Computed values

[r²SCAN] BaTaAsO6 (space group P312): elastic constant (C11) = 234 GPa, elastic constant (C12) = 117 GPa, elastic constant (C13) = 55.2 GPa, elastic constant (C33) = 119 GPa, elastic constant (C44) = 36.1 GPa, elastic constant (C15) = 18.7 GPa